r2SCAN with spin–orbit coupling run on Cu2HgSiTe3Se [No. 8], n-type carriers (remark: The undoped crystal's own electrons and holes change the coefficient by 10 μV/K or more up to 10¹⁸ per cm³ at 300 K, up to 10¹⁹ at 600 K and up to 10¹⁹ at 900 K, and the second set's often at heavier doping and lower temperature too. Those values hang on the gap, and on giving electrons and holes the same relaxation time. r2SCAN usually makes a gap too narrow. HSE06 gives these bands a gap of 0.59 eV) finished: (PF/τ)_max (300 K) = 2.8 ×10¹⁰ W/(m K² s), (PF/τ)_max (600 K) = 11 ×10¹⁰ W/(m K² s), (PF/τ)_max (900 K) = 22 ×10¹⁰ W/(m K² s)